According to DFT-PBEsol, Sn2Ge3Se2Te2S (Cm) has a cell volume (20 atoms) of 506.5 Å³.

At the GFN1-xTB (tight binding) level, 3C-SiC (#216) shows a volume of the conventional unit cell (8 atoms) of 90.16 Å³.

According to DFT (r2SCAN), YAlO3 (Pmc21) has a unit cell volume (10 atoms) of 109.4 Å³.

At the r2SCAN+U level, CeAg2NaCl6 (#14) shows a volume of the unit cell (20 atoms) of 513.0 Å³.

According to DFT (LDA), lonsdaleite Si has a unit cell volume (4 atoms) of 79.37 Å³.

At the DFT (r2SCAN) level, NbTi2C (#166) shows a volume of the conventional unit cell (hexagonal axes) of 172.7 Å³, a number of atoms in the cell of 12 and a volume per atom of 14.39 Å³.

At the PET-OMat-S+D3(BJ) (machine-learned potential) level, InGaP2 (Pmn21) shows a unit-cell volume of 181.7 Å³, a number of formula units Z of 2 and a volume per atom of 22.71 Å³.

At the DFT (r2SCAN) level, δ-Al3Ni2 (#164) shows a unit cell volume of 67.60 Å³, a number of formula units Z of 1 and a volume per atom of 13.52 Å³.

According to r2SCAN+rVV10, Hg2AgBSe4 (#82) has a unit cell volume (Z = 2) of 379.7 Å³.

According to r2SCAN+U+rVV10, orthorhombic MnNdO3 has a unit cell volume (Z = 4) of 238.8 Å³.

According to PET-MAD-S 1.6 (machine-learned potential), InGa2AuSb4 (Pm) has a conventional cell volume (Z = 1) of 242.8 Å³.

According to PET-OMat-S (machine-learned potential), VNbN2 (#25) has a unit cell volume of 39.67 Å³, a number of formula units Z of 1 and a volume per atom of 9.917 Å³.

According to DFT-PBEsol, BSbO4 (P6422) has a unit cell volume (Z = 3) of 262.5 Å³ and a volume per atom of 14.58 Å³.

According to PET-MAD-S 1.6+D3(BJ) (machine-learned potential), Ba2HFCl2 (#115) has a unit cell volume of 138.0 Å³ and a number of formula units Z of 1.

According to DFT (r2SCAN), Fe3GaAl (R-3m) has a conventional cell volume (hexagonal axes) of 409.8 Å³, a number of formula units Z of 6 and a volume per atom of 13.66 Å³.

According to DFT-PBE, TiZrMn2O6 (#146) has a unit cell volume (hexagonal axes) of 350.7 Å³ and a number of formula units Z of 3.

According to hybrid DFT (HSE06), Pd2Ta (#63) (remark: doubtful) has a volume of the conventional unit cell (12 atoms) of 188.5 Å³.

At the PET-OMat-S (machine-learned potential) level, ZnHgSeTe (#25) shows a unit cell volume of 120.0 Å³ and a number of atoms in the cell of 4.

According to r2SCAN+rVV10, In2Ca3As4 (#58) has a cell volume (Z = 2) of 458.6 Å³.

At the DFT-PBE level, Sr3IrN3 (P63/m) shows a unit cell volume of 275.2 Å³ and a number of atoms in the cell of 14.

At the PET-OMat-S (machine-learned potential) level, NiAs-type ZrTe (#194) shows a volume of the unit cell of 96.21 Å³ and a number of formula units Z of 2.

At the r2SCAN+U level, CrO (Cccm) shows a unit cell volume of 94.00 Å³ and a number of atoms in the cell of 8.

At the DFT-PBE level, VWHfC3 (#156) shows a volume of the unit cell (Z = 1) of 63.78 Å³.

At the MACE-MPA-0 (machine-learned potential) level, famatinite Cu3SbS4 shows a unit cell volume (16 atoms) of 319.0 Å³.

According to r2SCAN+rVV10, PtNaKTe2 (#36) has a cell volume (Z = 4) of 618.8 Å³.

According to r2SCAN+rVV10, Ag3NbBr2Cl6 (C2/m) has a unit-cell volume (Z = 2) of 602.9 Å³.

According to r2SCAN+rVV10, Ta8Ni3C (P422) has a volume of the unit cell (12 atoms) of 176.5 Å³ and a volume per atom of 14.71 Å³.

According to r2SCAN+D3(BJ), Hf4SeS3Te4 (#8) has a unit cell volume of 648.4 Å³, a number of formula units Z of 2 and a volume per atom of 27.02 Å³.

According to DFT (r2SCAN), TaHfSc2C4 (#10) has a cell volume V (8 atoms) of 97.04 Å³.

According to TPSS, Lu2Se3 (#167) (remark: doubtful: the result may have an error that comes from the set-up or the analysis) has a unit cell volume (hexagonal axes, 30 atoms) of 753.4 Å³ and a volume per atom of 25.11 Å³.

At the MACE-MPA-0 (machine-learned potential) level, palmierite-type V2Sr3O8 shows a cell volume V (hexagonal axes, 39 atoms) of 573.5 Å³.

According to r2SCAN+rVV10, β-SiBr4 has a unit-cell volume (Z = 4) of 655.2 Å³.